Na3SrB5O10 (P-1); DFT (r2SCAN); energy of formation: -2.6 eV/atom
Rb3NaZn2F8 (P-3m1); DFT (r2SCAN); energy above hull: 61 meV/atom; cohesive energy: 3.74 eV/atom; density: 3.85 g/cm³
WNi8Pt3 (Pm); DFT (r2SCAN); nearest neighbours (Ni–Ni): 2.41 Å; nearest neighbours (Ni–Pt): 2.53 Å; nearest neighbours (W–Ni): 2.58 Å
tetragonal ZnGa2Se4(100)/cubic AlP(100) interface; r2SCAN+rVV10; shortest distance across: 2.27 Å
Te (R-3), interstitial H, in the growth that favours it most; r2SCAN+rVV10 with HSE06 band edges; formation energy with Fermi level in mid gap: 1.45 eV
In6S7 (hexaindium heptasulfide) (P2_1/m), F replacing S, site 2e at 0.83 0.25 0.97, in the growth that favours it most; r2SCAN with HSE06 band edges; formation energy with Fermi level in mid gap: 0.56 eV
orthorhombic SrBi2Ta2O9(100) deposited on tetragonal ZnGeP2(100); r2SCAN+rVV10 with HSE06 band edges; valence offset (film less substrate): -2.85 eV; conduction offset (film less substrate): -0.98 eV
IrI3 (iridium(III) iodide) (R-3); r2SCAN+rVV10 shifted to the HSE06 gap; calculated onset above band gap: 0.13 eV; onset of direct absorption at 10 per μm: 2.67 eV; direct absorption at 589 nm: 0.00 per μm; efficiency of an ideal solar cell 0.5 μm thick by direct absorption: 12.7 %
Y5AgAl2 (I4/mcm); DFT (r2SCAN); states at the Fermi level: 0.74 per eV per atom
Sr2PbSnO6 (P21/c), at 4 GPa; hybrid DFT (HSE06); lattice constant a: 5.730 Å; lattice constant b: 5.800 Å; lattice constant c: 9.940 Å; density: 7.340 g/cm³; mean distance to the nearest neighbour: 2.143 Å; shortest distance from Sn to its first shell of neighbours: 2.048 Å
SmCo2Si2 (I4/mmm); DFT (r2SCAN); interband ε2 (3 eV): 11; interband ε2 (5 eV): 7.2
BaCoRhO6 (P1); r2SCAN+U; energy above hull: 93 meV/atom; density: 5.17 g/cm³
NiPd3Au3Al (C2); EAM (force field) (remark: doubtful: it relaxed to a cell whose proportions differ from the given one's by over 8%); volume: 15 Å³/atom
Sr2Ru2As2N (C2/m); DFT (r2SCAN); interband ε2 (0.5 eV): 40; interband ε2 (0.75 eV): 19; interband ε2 (1 eV): 18; interband ε2 (1.25 eV): 19; interband ε2 (1.5 eV): 20; interband ε2 (2 eV): 12
LaTiNO2 (I2_12_12_1); hybrid DFT (HSE06); energy of formation: -2.8 eV/atom
BaCu2SnSe4 (CBTSe) (Ama2), (010) facet, Se-terminated, with 2 Ba beneath, from the bulk band edges; hybrid DFT (HSE06); surface ionization energy: 4.1 eV
AgZn6Al (P4/mmm); DFT (r2SCAN); mean Bader charge (Ag): -0.35 e; mean Bader charge (Zn): -0.07 e; mean Bader charge (Al): 0.79 e
SrCu8P4 (I4/m); DFT (r2SCAN); electrons per atom (filled shells, Cu 3d): 9.7; band centre from the Fermi level (filled shells, Cu 3d): -3.38 eV; electrons per atom (filled shells, P 3p): 4.4; band centre from the Fermi level (filled shells, P 3p): -4.10 eV
L21 Co2FeAl(100)/orthorhombic AgCuS(010) interface; r2SCAN+rVV10; shortest distance across: 2.20 Å; interface dipole: -0.77 eV
Ag5SbS4 (Cmc21); DFT (r2SCAN); highest phonon frequency: 345 cm-1
LiScF4 (lithium scandium tetrafluoride) (I4_1/a); DFT (r2SCAN); energy of formation: -3.9 eV/atom
Ti3GeO8 (C222), at 300 K; DFT (r2SCAN); frequency below which heat is carried (50%): 87 cm-1; frequency below which heat is carried (90%): 250 cm-1
Ag3(AsF6)F6 (P-1); DFT (r2SCAN); energy of formation: -1.7 eV/atom
Nb3PtO8 (Cm); OFR2 (remark: doubtful: it includes the strain energy of another functional's geometry); energy of formation: -2.2 eV/atom
CaRuPdIn (F-43m); DFT (r2SCAN); density of states within about 0.2 eV of the Fermi level: 0.617 states/eV per atom; mean Fermi velocity: 4.398 10⁵ m/s
TaMo4 (I4/m); DFT (LDA); density of states within about 0.2 eV of the Fermi level: 0.496 states/eV per atom
MgMoN2 (P63/mmc), interstitial H, in the growth that favours it most; r2SCAN with HSE06 band edges (remark: further charges may be stable); formation energy with Fermi level in mid gap: 3.26 eV
GeO2 (germanium dioxide) (C2); r2SCAN+SOC; valence spin splitting: 0.00 meV; conduction spin splitting: 0.00 meV
CaLaPd2Pt6B2 (P6/mmm); DFT (r2SCAN); resistivity times mean free path along worst axis: 20.6 ×10⁻¹⁶ Ω m²
LiCu3Ge2O6 (R-3c), temperature: 300; DFT (r2SCAN); lattice thermal conductivity in its best direction at 300 K by the Boltzmann equation in r2SCAN: 14.55 W/(m K); mean lattice thermal conductivity with one isotope of each element at 300 K by the Boltzmann equation in r2SCAN: 14.42 W/(m K); share of the heat-carrying phonons' scattering that is by four-phonon collisions at 300 K by the Boltzmann equation in r2SCAN: 14.0 %; free path beyond which half of the heat is carried at 300 K by the Boltzmann equation in r2SCAN: 87.6 nm; lattice thermal conductivity along a at 300 K by the Boltzmann equation in r2SCAN: 14.55 W/(m K); lattice thermal conductivity along b at 300 K by the Boltzmann equation in r2SCAN: 14.55 W/(m K)
Ni2MnGa (I4/mmm); DFT-PBEsol; current weighted mean free path at 300 K: 16 nm; currents spin polarisation towards the majority: 73 %
MgCd3Te4 (P-43m), native Cd interstitial, in the growth that favours it most; r2SCAN+rVV10 with HSE06 band edges (remark: further charges may be stable); formation energy with Fermi level at valence band top (charge +1): 0.69 eV; formation energy with Fermi level at valence band top (charge 0): 2.35 eV